Calculated properties

Calculations on cubic RuCaBa₂O₆ (space group Fm-3m, no. 225) with PBEsol+DMFT (remark: not the ground state) yield a linear specific heat coefficient γ of 53.54 mJ/(mol K²). Calculations on Nb6C2ON3 (space group Cm) (-2.4% biaxial strain in the (001) plane) with PBEsol+DMFT yield a linear specific heat coefficient γ of 4.80 mJ/(mol K²).